Calculated properties

| crystal | space group | functional | result | measured |
|---|---|---|---|---|
| PdSe | P42/mmc | DFT (r2SCAN) | rigidity modulus 13.8 GPa; Young's modulus E 39.4 GPa; lateral contraction ratio ν 0.43; theoretical density 7.04 g cm⁻³; modulus of hydrostatic compression 82.0 GPa; A^U 4.8 | PdSe (P42/m): density 7.8 g/cm³ |
| Pt6TiW | #187 | DFT (PBEsol) | B0 289 GPa | - |
| VPd2/GaN(10-10) interface | - | DFT (r2SCAN) | interface energy E_int 1.53 J m-2 | - |
| Cu7In5Zr | #44 | DFT (r2SCAN) | 4d-projected local density of states at the Fermi level per eV per zirconium atom 1.07; 3d-projected local density of states at the Fermi level per eV per copper atom 0.087; 5s-projected local density of states at the Fermi level per eV per indium atom 0.047; 5p-projected local density of states at the Fermi level per eV per indium atom 0.27 | - |
| As4Ir3La2Zn | #115 | DFT (r2SCAN) | reflectance at 450 nm 41 %; reflectance at 550 nm 40 %; reflectance at 633 nm 43 %; reflectance at 650 nm 43 % | - |
| Au2CaGa3 | #12 | DFT (r2SCAN) | mean Bader atomic volume of calcium 13.5 Å3; mean Bader atomic volume of gold 26.2 Å3; mean Bader atomic volume of gallium 17.1 Å3 | - |
| Rb3BiU3Se8 | R-3m | r2SCAN+rVV10 | total magnetic moment per atom 0.53 μ_B/atom | - |
| Ni2P2Zr | #139 | BEEF-vdW | wavenumber of the lowest-lying optical phonon at the Brillouin zone centre (negative if imaginary) 146.6 cm-1 | - |